formula  symmetry  method  hull distance [meV/atom]  cohesive energy [eV atom⁻¹]  ρ [g/cc]  E$_{form}$ (SOC) [eV atom⁻¹]  binding energy per atom relative to free atoms (SOC included) [eV atom⁻¹]
Ca$_{10}$AlTi$_8$TaSi$_{10}$O$_{50}$  P-1  r²SCAN  1  6.55  3.74  -3.313  6.53